Sn2(BO3)Cl (P321)
functional: GGA-PBE
net spin moment: 0.00 μB per atom

NbBiO₂Cl₄ (Pm)
functional: r²SCAN+rVV10
net spin moment: 0.00 μB per atom

TaBS (P-3m1)
functional: r²SCAN+rVV10
net spin moment: 0.00 μB per atom

DyPt2Ga2 (P4/nmm)
functional: r²SCAN
remark: 4f moments left out
net spin moment: 0.00 μB per atom

GaYSi (I4̄m2)
functional: r²SCAN
net spin moment: 0.00 μB per atom

AlGaHgTe₄ (I4̄)
functional: r²SCAN+rVV10
net spin moment: 0.00 μB per atom

Ir₁₅Mo₃Li₂ (C2/m)
functional: GGA-PBEsol
net spin moment: 0.00 μB per atom

Cu3Mn2O4F2 (C2/m)
functional: r²SCAN
net spin moment: 0.00 μB per atom

Ga2O3 (Cc)
functional: GGA-PBEsol
net spin moment: 0.00 μB per atom

Cr₄NbTa (F4̄3m)
functional: r²SCAN
net spin moment: 0.00 μB per atom

Sn₄AuK₃ (Pmmn)
functional: r²SCAN
net spin moment: 0.00 μB per atom

PtPdPo₂ (P3̄m1)
functional: GGA-PBE
net spin moment: 0.00 μB per atom

C15 LaNi2 (Fd-3m)
functional: r²SCAN
net spin moment: 0.00 μB per atom

FeMnAs (Pnma)
functional: GGA-PBE
net spin moment: 1.26 μB per atom

SnIn₂CaSb₄ (I4̄)
functional: r²SCAN
net spin moment: 0.00 μB per atom

ZrNF (Pnma)
functional: r²SCAN+D4
net spin moment: 0.00 μB per atom

VLi₂O₂F (P3̄m1)
functional: r²SCAN+U
net spin moment: 0.00 μB per atom

CsTlAl2O4 (C2)
functional: r²SCAN
net spin moment: 0.00 μB per atom

FeLiO₂ (P2₁)
functional: r²SCAN+U
net spin moment: 0.00 μB per atom

NaBiSnS4 (Pnma)
functional: r²SCAN
net spin moment: 0.00 μB per atom

Na₂GeOsO₆ (P2₁/c)
functional: r²SCAN
net spin moment: 0.20 μB per atom

Na2(OH)2·H2O (Cm)
functional: r²SCAN+D3
net spin moment: 0.00 μB per atom

double perovskite Cs2NaScBr6 (Fm-3m)
functional: r²SCAN
net spin moment: 0.00 μB per atom

LiCa2YO4 (Fmm2)
functional: r²SCAN
net spin moment: 0.00 μB per atom